Computed values

1. R-3 CaPdF6(01-12) on Pm-3m SrTiO3(110): r²SCAN+rVV10 work per unit area to separate the interface into two free surfaces 1.03 J/m^2, minimum interfacial distance 2.11 Å, interface dipole 0.444 eV
2. cubic ZnS(110) on a cubic K2Pt(110) substrate: r²SCAN+rVV10 work per unit area to separate the interface into two free surfaces 0.868 J/m^2, minimum interfacial distance 2.61 Å, interface dipole 2.42 eV